Computed values

Compound, Symmetry, Theory, r²SCAN+U mean phonon frequency ⟨ω⟩ [cm-1], Phonon ω_max (r2SCAN+U) [cm-1], Zero-point energy (r2SCAN+U) [meV/atom], r2SCAN+U harmonic constant-volume heat capacity at 298 K [J/(mol K)]
Li2VO(P2O7), P21/c, "harmonic phonons (r2SCAN+U, with PBEsol+U's Born charges)", 488, 1251, 90.7, 213